Crystal	Symmetry	Functional	Result
AgZn2GaS4	I-42m, tetragonal	SevenNet-0 (machine-learned potential)	unit cell volume (16 atoms) 338.8 Å³
Mn6SbCoO12	P1, triclinic	PBE+U	unit cell volume 216.2 Å³; number of formula units Z 1; volume per atom 10.81 Å³
LiSr2AlS4	P21, monoclinic	PBE	unit cell volume (Z = 2) 367.7 Å³
Hg2SnS3	P-3m1, trigonal	WC	unit cell volume 127.9 Å³; number of formula units Z 1
YScAlN3	P3m1, trigonal	SevenNet-0+D3(BJ) (machine-learned potential)	unit cell volume (Z = 1) 68.02 Å³
Ga2Al2As3P	Pm	LDA	unit cell volume 174.0 Å³; number of atoms in the cell 8
K2MnGeF6	R-3	r²SCAN+U	unit cell volume (hexagonal axes) 466.5 Å³; number of atoms in the cell 30
In2AuAlSb2P2	P1, triclinic	PET-OMat-S (machine-learned potential)	unit cell volume 216.0 Å³; number of formula units Z 1
Be2Zn4S2TeSe3	C2, monoclinic	MACE-MPA-0+D3(BJ) (machine-learned potential)	unit cell volume 488.7 Å³; number of atoms in the cell 24
TiTaCu2	Pmmm	r2SCAN	unit cell volume 57.61 Å³; number of atoms in the cell 4
AgPdAl2	Fm-3m	PBE	unit cell volume 246.4 Å³; number of atoms in the cell 16; volume per atom 15.40 Å³
SrV5As4O17	P4, tetragonal	r²SCAN+U	unit cell volume (Z = 1) 380.2 Å³
CuAu-type InGaP2	-	GFN1-xTB (tight binding)	unit cell volume 96.25 Å³; number of formula units Z 1; volume per atom 24.06 Å³
Ra2BaUO6	P1, triclinic	r2SCAN	unit cell volume 422.6 Å³; number of atoms in the cell 20; volume per atom 21.13 Å³
CsCuCl3	I4/mmm, tetragonal	r²SCAN+rVV10	unit cell volume 502.6 Å³; number of atoms in the cell 20
K3CuO3	P42/mnm, tetragonal	r²SCAN+U	unit cell volume (Z = 4) 487.8 Å³; volume per atom 17.42 Å³
La6Sc4Ga3Al2O21(BO3)	C2, monoclinic	HSE06	unit cell volume (160 atoms) 2083 Å³
tausonite (SrTiO3)	-	PBEsol	unit cell volume 58.92 Å³; number of formula units Z 1; volume per atom 11.78 Å³
Fe15NiP64	C2	r2SCAN	unit cell volume (160 atoms) 2264 Å³; volume per atom 14.15 Å³
ScGaB2N4	Amm2, orthorhombic	MACE-MPA-0 (machine-learned potential)	unit cell volume 145.8 Å³; number of formula units Z 2
Ti3Mo5	Imm2, orthorhombic	PET-OMAD-S (machine-learned potential)	unit cell volume (16 atoms) 245.4 Å³; volume per atom 15.34 Å³
VBr2Cl	Cmcm, orthorhombic	r²SCAN+U+rVV10	unit cell volume (16 atoms) 430.9 Å³; volume per atom 26.93 Å³
Cd2AsCl	R-3m	PBE	unit cell volume (hexagonal axes) 295.5 Å³; number of atoms in the cell 12
AlB5Sb6	Amm2	PBE+D3	unit cell volume 596.6 Å³; number of atoms in the cell 24; volume per atom 24.86 Å³